We ran r2SCAN+rVV10 on HgSnF6 (mercury tin fluoride) in R-3 and found that its magnetic moment per formula unit is 0.00 μB.
We ran r2SCAN on Ti5GaSb2 in I4/mcm and found that its magnetic moment per formula unit is 0.00 μB.
We ran r2SCAN+rVV10 on TlSbO3 in Fd-3m and found that its magnetic moment per formula unit is 0.00 μB.
When Ba2CuIrO6 in I4/m is calculated with r2SCAN, the magnetic moment per formula unit is 0.00 μB.
We ran mTASK on Mn2CN2O2 in C2/m and found that its magnetic moment per formula unit is 0.00 μB.
We ran HSE06 on SrCu3O4 (strontium copper oxide) in Cmmm (remark: doubtful; other calculations of this phase find no net moment) and found that its magnetic moment per formula unit is 1.00 μB.
We ran r2SCAN on Co2Cu7 in P-31m (remark: another spin order may be lower) and found that its magnetic moment per formula unit is 3.31 μB.
When Sr5O4 (strontium oxide) in I4/m is calculated with r2SCAN, the magnetic moment per formula unit is 0.00 μB.